With DFT-PBEsol, we obtain for CuAgGa$_{2}$Se$_{4}$ (I-4, tetragonal) a cell volume of 366.3 Å³ and a number of formula units Z of 2.

With rev-vdW-DF2, we obtain for TlBaPbBiAsF$_{5}$ (R3m, rhombohedral) a unit cell volume (hexagonal axes, Z = 3) of 681.6 Å³.

With DFT-PBE, we obtain for Mo$_{3}$Ru (Fm-3m, cubic) a conventional cell volume (16 atoms) of 246.0 Å³ and a volume per atom of 15.38 Å³.

With AM05, we obtain for AgGaTe$_{2}$ (P-4m2, tetragonal) a volume of the conventional unit cell (4 atoms) of 124.2 Å³.

Calculations on TiIr$_{2}$In (P4/mmm, tetragonal) with vdW-DF2 yield a unit cell volume (Z = 1) of 69.46 Å³.

With vdW-DF3-opt1, we obtain for chalcopyrite CdGeAs2 (I-42d) a volume of the unit cell (Z = 4) of 403.9 Å³ and a volume per atom of 25.24 Å³.

With optB88-vdW, we obtain for rock-salt NbC (Fm-3m, cubic) a conventional cell volume (8 atoms) of 91.59 Å³ and a volume per atom of 11.45 Å³.

Calculations on delafossite PdCoO$_{2}$ with DFT-PBEsol yield a unit cell volume (hexagonal axes) of 120.8 Å³, a number of formula units Z of 3 and a volume per atom of 10.07 Å³.